Simulation summary

| Compound | Symmetry | System | Functional | Remark | Result |
|---|---|---|---|---|---|
| Li3AlN2 | Ia-3 | interstitial Al, in the growth that favours it most | r2SCAN with HSE06 band edges | further charges may be stable | formation energy with Fermi level at valence band top (charge +1) 3.55 eV; formation energy with Fermi level at valence band top (charge 0) 7.63 eV |
| olivine-type magnesium thioaluminate | - | Al on the S site (AlS), Wyckoff 4c, x = 0.07, y = 0.25, z = 0.77, in the chemical potential limit that most favors the defect | r2SCAN with HSE06 band edges | further charges may be stable | formation energy with Fermi level at valence band top (charge +3) -2.91 eV; formation energy with Fermi level at valence band top (charge +2) -1.05 eV; formation energy with Fermi level at valence band top (charge +1) 1.01 eV; formation energy with Fermi level at valence band top (charge 0) 3.89 eV; formation energy with Fermi level at valence band top (charge -1) 7.16 eV; formation energy with Fermi level at valence band top (charge -2) 10.77 eV |
| Ti2BaF10 | C2/c, monoclinic | Ba self-interstitial (Ba_i), at the allowed chemical potentials that minimize its formation energy | r2SCAN with HSE06 band edges | further charges may be stable | formation energy with Fermi level at valence band top (charge +2) -6.42 eV; formation energy with Fermi level at valence band top (charge +1) -2.49 eV |
| CdMg2S3 | Fdd2, orthorhombic | H in an interstitial position (H_i), at the allowed chemical potentials that minimize its formation energy | r2SCAN with HSE06 band edges | - | formation energy with Fermi level at valence band top (charge +1) -0.23 eV; formation energy with Fermi level at valence band top (charge -1) 4.53 eV |
| stannite-type CZTS | - | Cu on the Zn site (CuZn), at the allowed chemical potentials that minimize its formation energy | r2SCAN with HSE06 band edges | further charges may be stable | formation energy with Fermi level at valence band top (charge -1) 0.77 eV |
| HgGa4P4Se | R3m | F on Se's site, in the growth that favours it most | r2SCAN with HSE06 band edges | - | formation energy with Fermi level at valence band top (charge +1) -0.21 eV; formation energy with Fermi level at valence band top (charge 0) 0.81 eV; formation energy with Fermi level at valence band top (charge -1) 1.03 eV |
| half-Heusler GaPtTa | - | Ta-site vacancy (VTa), at the allowed chemical potentials that minimize its formation energy | r2SCAN with HSE06 band edges | - | formation energy with Fermi level at valence band top (charge -2) 5.29 eV |
| In2Ag2TeSe3 | C2, monoclinic | Ag-site vacancy (VAg), at the allowed chemical potentials that minimize its formation energy | r2SCAN+rVV10 with HSE06 band edges | - | formation energy with Fermi level at valence band top (charge 0) 0.83 eV; formation energy with Fermi level at valence band top (charge -1) 0.88 eV |
| CaAl2O4 | P21/c | interstitial Ca, in the growth that favours it most | r2SCAN with HSE06 band edges | further charges may be stable | formation energy with Fermi level at valence band top (charge +2) -7.65 eV |
| Bi2BaO6 | P-31m, trigonal | O-site vacancy (VO), in equilibrium with the host's decomposition products | r2SCAN with HSE06 band edges | - | formation energy with Fermi level at valence band top (charge +2) -1.93 eV; formation energy with Fermi level at valence band top (charge +1) -0.17 eV; formation energy with Fermi level at valence band top (charge 0) 1.93 eV; formation energy with Fermi level at valence band top (charge -1) 4.69 eV; formation energy with Fermi level at valence band top (charge -2) 8.00 eV |
| 3R-copper aluminum oxide | - | Al self-interstitial (Al_i), at the allowed chemical potentials that minimize its formation energy | r2SCAN with HSE06 band edges | further charges may be stable | formation energy with Fermi level at valence band top (charge +3) 4.82 eV; formation energy with Fermi level at valence band top (charge +2) 5.54 eV; formation energy with Fermi level at valence band top (charge +1) 7.24 eV |
| cubic dysprosium oxide | - | Ru in an interstitial position (Ru_i), at the allowed chemical potentials that minimize its formation energy | r2SCAN with HSE06 band edges | further charges may be stable | formation energy with Fermi level at valence band top (charge +4) -4.42 eV; formation energy with Fermi level at valence band top (charge +3) -3.77 eV; formation energy with Fermi level at valence band top (charge +2) -2.29 eV; formation energy with Fermi level at valence band top (charge +1) 1.27 eV; formation energy with Fermi level at valence band top (charge 0) 5.60 eV; formation energy with Fermi level at valence band top (charge -1) 10.17 eV |
| calcium nitride fluoride (Ca2NF) | Fd-3m, cubic | Ca-site vacancy (VCa), at the allowed chemical potentials that minimize its formation energy | r2SCAN with HSE06 band edges | - | formation energy with Fermi level at valence band top (charge +4) 0.14 eV; formation energy with Fermi level at valence band top (charge +3) 0.83 eV; formation energy with Fermi level at valence band top (charge -1) 4.52 eV; formation energy with Fermi level at valence band top (charge -2) 6.07 eV |
| BaHfSi3O9 | P-6c2 | P on Si's site, in the growth that favours it most | r2SCAN with HSE06 band edges | - | formation energy with Fermi level at valence band top (charge +1) -3.17 eV; formation energy with Fermi level at valence band top (charge -1) 6.97 eV |
| IrSiS | P21/c, monoclinic | S-site Se (SeS), at the allowed chemical potentials that minimize its formation energy | r2SCAN with HSE06 band edges | - | formation energy with Fermi level at valence band top (charge 0) 0.16 eV |
| ZrS2 | R-3m | Zr vacancy, in the growth that favours it most | r2SCAN+rVV10 with HSE06 band edges | further charges may be stable | formation energy with Fermi level at valence band top (charge 0) 3.36 eV; formation energy with Fermi level at valence band top (charge -1) 4.84 eV; formation energy with Fermi level at valence band top (charge -2) 5.67 eV; formation energy with Fermi level at valence band top (charge -3) 7.70 eV; formation energy with Fermi level at valence band top (charge -4) 8.53 eV |